DFT results

According to r²SCAN+U, K3Ni2SbO6 (space group C2/m) has a net moment m per formula unit of 0.00 Bohr magnetons.
At the r²SCAN+rVV10 level, Ba6CaZr(BO3)6 (space group R-3) shows a net moment m per formula unit of 0.00 Bohr magnetons.